{"compound": "In3Ag2La", "space_group": "C2/m, No. 12", "method": "r2SCAN", "width of hyperbolic range [eV]": 0.00, "mean interband ε2 from 800 to 2500 nm": 48}
{"compound": "YCu5Zn7", "space_group": "Imm2", "method": "r2SCAN", "width of hyperbolic range [eV]": 0.00, "mean interband ε2 from 800 to 2500 nm": 57}
{"compound": "Y3Ag4In2", "space_group": "C2/m", "method": "r2SCAN", "width of hyperbolic range [eV]": 0.00, "mean interband ε2 from 800 to 2500 nm": 40}
{"compound": "Ga2CuPdBa", "space_group": "P4/nmm, No. 129", "method": "r2SCAN", "width of hyperbolic range [eV]": 0.00, "mean interband ε2 from 800 to 2500 nm": 39}
{"compound": "AlRh3Mg2", "space_group": "Cmmm, No. 65", "method": "r2SCAN", "width of hyperbolic range [eV]": 0.00, "mean interband ε2 from 800 to 2500 nm": 19}
{"compound": "Ba4SI4", "space_group": "C2/m", "method": "r2SCAN+rVV10", "width of hyperbolic range [eV]": 0.05, "mean interband ε2 from 800 to 2500 nm": 5.2}
{"compound": "Al3CuSc2", "space_group": "R-3m, No. 166", "method": "r2SCAN", "width of hyperbolic range [eV]": 0.00, "mean interband ε2 from 800 to 2500 nm": 30}
{"compound": "Cu2PdBa2", "space_group": "C2/m, No. 12", "method": "r2SCAN", "width of hyperbolic range [eV]": 0.00, "mean interband ε2 from 800 to 2500 nm": 23}
{"compound": "ZnAuZrHf", "space_group": "Amm2, No. 38", "method": "r2SCAN", "width of hyperbolic range [eV]": 0.00, "mean interband ε2 from 800 to 2500 nm": 35}
{"compound": "Ba2AuZnGe2", "space_group": "P-6m2", "method": "r2SCAN", "width of hyperbolic range [eV]": 0.19, "mean interband ε2 from 800 to 2500 nm": 16}
{"compound": "Sr2AgAu", "space_group": "P21/m", "method": "r2SCAN", "width of hyperbolic range [eV]": 0.00, "mean interband ε2 from 800 to 2500 nm": 24}
{"compound": "Zn2Pd5MgCa2", "space_group": "P4/mbm, No. 127", "method": "r2SCAN", "width of hyperbolic range [eV]": 0.00, "mean interband ε2 from 800 to 2500 nm": 33}